Calculated properties

When Si2TeSe (Pm) is calculated with PBEsol, the magnetic moment is 0.00 μB per formula unit. When hexagonal B2C4KN2 (P-6m2) is calculated with r2SCAN, the total magnetic moment is 0.00 μB per formula unit. We ran HSE06 on tetragonal InLiMg14S14Se2 (P4/mmm) and found that its magnetic moment per formula unit is 0.00 μB. When TiCoNiAl3 (I4/mmm) is calculated with PBEsol+SOC, the total spin moment is 0.48 μB per formula unit. When orthorhombic Fe4MnNi3 (Pmm2) is calculated with AM05 (remark: doubtful; another spin order may be lower), the net moment per formula unit is 7.90 μB. We ran r2SCAN on CuAl2-type iron hemiboride and found that its net magnetic moment is 4.64 μB per formula unit. When cubic Br6Cs2IrTl (Fm-3m) is calculated with r2SCAN, the total magnetization is 0.00 μB per formula unit. When trigonal C5MgSi5 (P3m1) is calculated with r2SCAN, the net moment per formula unit is 0.00 μB. We ran r2SCAN+rVV10 on NaW2SbO8 (P-1) and found that its net magnetic moment is 0.00 μB/formula unit. We ran LDA on VMnB2 (Amm2) and found that its total magnetization is 1.50 μB per formula unit. When tetragonal Au6NbNi (P4/mmm) is calculated with PBEsol, the magnetic moment is 0.00 μB/formula unit. We ran r2SCAN on tetragonal Fe3Ta (P-4m2) and found that its net moment is 6.61 μB/formula unit. When orthorhombic Fe3In4MnO12 (Pmmn) is calculated with r2SCAN+U, the net magnetic moment is 0.00 μB per formula unit. When orthorhombic Ag3Pt3Ru2 (Pmm2) is calculated with HSE12 (remark: another spin order may be lower), the net moment is 6.20 μB/formula unit. We ran r2SCAN on Hf3ZrTi4Mn4Ru4 (P-43m) (remark: doubtful; another spin order may be lower) and found that its net moment is 2.76 μB/formula unit. When Mn4Co2GaSi (P-4m2) is calculated with r2SCAN (remark: another spin order may be lower), the net magnetic moment is 13.05 μB/formula unit. We ran r2SCAN on orthorhombic Li2WO4 (dilithium tungstate) (P212121) and found that its total magnetic moment per formula unit is 0.00 μB. When rhombohedral InSm2Te (R-3m) is calculated with r2SCAN+rVV10 (remark: 4f moments left out), the total magnetic moment per formula unit is 0.00 Bohr magnetons. We ran r2SCAN+rVV10 on hexagonal ScSe2Tl (P63/mmc) and found that its total magnetic moment is 0.00 μB/formula unit. When cubic BCu2NiPd3 (Fd-3m) is calculated with PBE, the total spin moment is 0.00 μB/formula unit. When β-sodium metagallate is calculated with HSE06, the net magnetic moment is 0.00 μB per formula unit. When Tl2CdHfO4 (P2/m) is calculated with HSE06+D3, the net magnetic moment is 0.00 μB/formula unit. When CsTa13GaBi4 (P4mm) is calculated with r2SCAN, the total spin moment per formula unit is 0.00 μB. When orthorhombic Hf2Nb5Tc (Pmm2) is calculated with r2SCAN, the total magnetic moment is 0.00 μB/formula unit. We ran r2SCAN+U on monoclinic NbNi3O6 (P2/c) (remark: the magnetic order is undecided) and found that its total magnetization is 1.0 μB per formula unit. We ran r2SCAN on tetragonal MoTa2 (I4/mmm) and found that its total spin moment per formula unit is 0.00 μB. When rhombohedral Cr3N2 (R-3c) is calculated with r2SCAN, the magnetic moment is 2.12 μB/formula unit. When CoNi7 (Fm-3m) is calculated with PBEsol, the total magnetic moment is 5.98 μB per formula unit. When Na2Cu2MoO6 (C2) is calculated with HSE06, the total spin moment per formula unit is 0.00 μB. When tetragonal BaCa2EuOSb2 (I4mm) is calculated with r2SCAN+rVV10, the magnetic moment is 7.0 μB per formula unit. When BaTl2 (P63/mmc) is calculated with r2SCAN+rVV10, the magnetic moment is 0.00 μB per formula unit. When cubic Cs2F6MoTl (Fm-3m) is calculated with r2SCAN+D3(BJ), the total magnetic moment per formula unit is 3.0 μB.